First-principles data

[r2SCAN] ordered W0.5Mo0.5Rh in I4/mmm: average volume per atom = 15 Å^3/atom
[PET-OMat-S (machine-learned potential)] Ni2Co3Pd in P-6m2, -1.5% biaxial strain in the (11-20) plane: E(ε) − E(0) = 5.253 meV atom⁻¹, half-trace of the in-plane stress tensor (compression negative) = -4.753 GPa
[PBE+U] CrAs in Pnma: C33 = 140 GPa, C44 = 62.2 GPa, C66 = 30.7 GPa
[r2SCAN] V6CrMn in Amm2, (011) surface, terminated by 2 V over VMn: work function Φ = 3.9 eV
[r²SCAN+U] Sr2LaWO6 in P-1: energy separation to the next valence band of the same spin = 0.02 eV
[r2SCAN] Sc6IrGa5 in Cmmm: bulk modulus B0 = 95 GPa
[r2SCAN] Sc3Pt4Al in P4/mmm: shear elastic modulus = 47.4 GPa, E-modulus = 130 GPa, Poisson coefficient = 0.37, mass per unit volume = 11.6 g/cm^3, B = 160 GPa, AU = 0.86
[r2SCAN] Y4Fe7Ge6 in Im-3m: shear elastic modulus = 65.4 GPa, E-modulus = 159 GPa, Poisson coefficient = 0.22, mass per unit volume = 6.77 g/cm^3, B = 94.0 GPa, AU = 0.06
[r2SCAN] KBe4SbO7 in P63mc: average partial charge on potassium by Bader partitioning = 0.82 e, average partial charge on beryllium by Bader partitioning = 1.76 e, average partial charge on antimony by Bader partitioning = 3.11 e, average partial charge on oxygen by Bader partitioning = -1.57 e
[r2SCAN] MgRu2O6 in P4_2/mnm: r.m.s. amplitude of thermal vibration of Mg along the c-axis at T = 298 K = 0.061 Å, square root of the mean-square displacement (MSD) of Mg along an axis normal to c at 298 K = 0.075 Å, r.m.s. amplitude of thermal vibration of Ru along the c-axis at T = 298 K = 0.047 Å, square root of the mean-square displacement (MSD) of Ru along an axis normal to c at 298 K = 0.054 Å, r.m.s. amplitude of thermal vibration of O along the c-axis at T = 298 K = 0.065 Å, square root of the mean-square displacement (MSD) of O along an axis normal to c at 298 K = 0.075 Å
[r2SCAN] Au7Al in Fm-3m: imaginary part of the interband dielectric function at 3 eV = 9.6, imaginary part of the interband dielectric function at 5 eV = 4.8
[r²SCAN with hybrid band edges] amorphous Sr2Tb2O5 on GaN (remark: a learned potential made the glass; 4f levels left out): valence band offset (hole barrier) = 0.488 eV
[r2SCAN] Ag3Bi3AlS8 in R-3m: principal component of the electric field gradient at the silver site = -1.03 ×10²¹ V/m², EFG asymmetry parameter η at the Ag site = 0.11, principal component of the electric field gradient at the bismuth site = 5.79 ×10²¹ V/m², EFG asymmetry parameter η at the Bi site = 0.57, unsigned quadrupole coupling constant (QCC) of Bi = 59.1 MHz, maximum bismuth nuclear quadrupole resonance (NQR) frequency = 9.59 MHz
[r2SCAN] BaPd8P4 in I4/m: D(EF) = 0.39 per eV per atom
[HSE06] bromellite (BeO), temperature: 300: κph at 300 K along the most thermally conductive direction, from the BTE at the HSE06 level = 392.23 W/m·K, orientation-averaged phonon thermal conductivity at 300 K excluding phonon-isotope scattering (BTE with the HSE06 hybrid functional) = 396.40 W/m·K, fractional four-phonon scattering rate Γ4/Γ_tot of heat-carrying phonons at 300 K from the HSE06 Boltzmann transport equation (BTE) = 5.0 %, phonon MFP at 50% of cumulative κL at 300 K from the HSE06 Boltzmann transport equation = 105.1 nm, lattice thermal conductivity along the a axis at 300 K from the Boltzmann transport equation with HSE06 = 392.23 W/m·K, lattice thermal conductivity along the b axis at 300 K from the Boltzmann transport equation with HSE06 = 392.23 W/m·K; vs measured: thermal conductivity = 370 W/(m K) (bromellite, in the basal plane)
[r²SCAN, against HSE06's band edges] C in Fd-3m, Mg on C's site: depth of the donor charge transition level from the CBM = 3.82 eV, acceptor level position above Ev = 2.26 eV, trap depth of the deepest defect level, relative to the nearest band edge = 2.26 eV